compound  symmetry  system  functional  remark  result
PtN2O2  R-3m  -  HSE06+D3  -  lowest zone-center optical phonon frequency (negative if imaginary) 48.31 1/cm
B<sub>2</sub>AsN  P-4m2  +1% isotropic strain within the (001) plane  SG4  -  lowest zone-center optical phonon frequency (negative if imaginary) 296.9 1/cm
LaY3Pd4O10  Pm  -2.4% biaxial strain in the (001) plane  PBEsol  -  lowest zone-center optical phonon frequency (negative if imaginary) 95.17 1/cm; direction-averaged optical dielectric constant 7.362; static refractive index n(0) averaged over directions 2.713
Ti3VC2N2  R-3m  -  PBEsol  -  lowest zone-center optical phonon frequency (negative if imaginary) 159.3 1/cm
Mg4CdSe2Te3  R3m  -  PET-OMat-S (machine-learned potential)  -  lowest zone-center optical phonon frequency (negative if imaginary) 24.25 1/cm
CoAu2CuSn2  Immm  +1.5% uniaxial strain along [100]  PBEsol  not the ground state  lowest zone-center optical phonon frequency (negative if imaginary) 56.74 1/cm
SnPtS3Se  Cm  -  rVV10  -  lowest zone-center optical phonon frequency (negative if imaginary) 84.73 1/cm
AuCoBa<sub>2</sub>N  P4/mmm  -  SevenNet-0 (machine-learned potential)  -  lowest zone-center optical phonon frequency (negative if imaginary) 42.35 1/cm
GaAgBe<sub>2</sub>Se<sub>4</sub>  I-42m  -  r2SCAN  -  lowest zone-center optical phonon frequency (negative if imaginary) 66.13 1/cm
RhAgS<sub>2</sub>  R-3m  -  MACE-MPA-0 (machine-learned potential)  -  lowest zone-center optical phonon frequency (negative if imaginary) 57.77 1/cm
Sc<sub>2</sub>Sr<sub>2</sub>O<sub>5</sub>  C2/m  -  HSE06  -  lowest zone-center optical phonon frequency (negative if imaginary) 104.8 1/cm
SnZnCo<sub>2</sub>  Fm-3m  +2.4% isotropic strain within the (110) plane  PET-OMat-S (machine-learned potential)  -  lowest zone-center optical phonon frequency (negative if imaginary) 144.9 1/cm